DFT results

compound; space group; method; result
magnesium zinc zirconium oxide MgZnZr2O6; Cm, #8; rigid-ion Morse (force field); "cell volume 221.6 Å³; number of formula units Z 2"
Ti2BC; P-3m1; r2SCAN meta-GGA; "cell volume 85.68 Å³; number of formula units Z 2"
silver mercury lead telluride Ag2HgPbTe4; I-42m, #121; r2SCAN meta-GGA; "cell volume 557.4 Å³; number of formula units Z 2"
Ca-Hg-Al compound Ca2HgAl; P4/mmm, #123; r2SCAN meta-GGA; cell volume (Z = 1) 105.0 Å³
Bi3TeI; R3m, #160; rev-vdW-DF2; "cell volume (hexagonal axes) 564.6 Å³; number of formula units Z 3; volume per atom 37.64 Å³"
platinum palladium silicide PtPdSi2; Pmn2_1, #31; GGA-PBEsol; "cell volume 117.7 Å³; number of formula units Z 2"
gallium aluminum sulfide GaAlS2; P3m1, #156; rev-vdW-DF2; "cell volume 87.44 Å³; number of formula units Z 1"
ordered K0.6Na0.4Cl; Immm, #71; GGA-PBEsol; "cell volume (20 atoms) 539.0 Å³; volume per atom 26.95 Å³"
rock-salt SnSe; Fm-3m; DFT-LDA; cell volume (Z = 4) 205.0 Å³
W-Ru-Ir compound W2Ru3Ir3; Amm2, #38; HSE06 hybrid DFT; cell volume (Z = 2) 224.0 Å³
Zr2Co3Sn2; Pn-3m; r2SCAN meta-GGA; "cell volume 239.3 Å³; number of formula units Z 2"
AlB2N2P; Imm2, #44; r2SCAN meta-GGA; "cell volume 108.0 Å³; number of formula units Z 2"
Na4SSe; P4/mmm, #123; DFT-LDA; "cell volume 139.3 Å³; number of formula units Z 1; volume per atom 23.22 Å³"
Fe5(OH)2F8; Cm, #8; r2SCAN+U; "cell volume 381.1 Å³; number of formula units Z 2"
magnesium lithium germanide Mg2LiGe; F-43m, #216; GGA-PBE; "cell volume (16 atoms) 305.5 Å³; volume per atom 19.10 Å³"
6H-SiC; P63mc; non-SCC DFTB (tight binding); cell volume (Z = 6) 126.5 Å³
Y-Zn compound YZn2; Imma, #74; SevenNet-0 (machine-learned potential); cell volume (Z = 4) 242.7 Å³
niobium zirconium nitride NbZr2N3; P-3m1, #164; GGA-PBEsol; "cell volume 68.01 Å³; number of formula units Z 1"
C15 ScNi2; -; r2SCAN meta-GGA; cell volume (24 atoms) 321.1 Å³
In; R-3m, #166; r2SCAN meta-GGA; "cell volume (hexagonal axes) 1176 Å³; number of atoms in the cell 36"
Ac6O5I6; Pmm2; rev-vdW-DF2; "cell volume 495.7 Å³; number of formula units Z 1"
gurimite (Ba3V2O8); -; r2SCAN+D4; "cell volume (hexagonal axes) 614.2 Å³; number of atoms in the cell 39"
Hf3Ti3S2Se10; Cm, #8; r2SCAN+D3(BJ); cell volume (36 atoms) 832.6 Å³
ordered In0.75Ga0.25Sb; Amm2, #38; GGA-PBE; cell volume (16 atoms) 565.0 Å³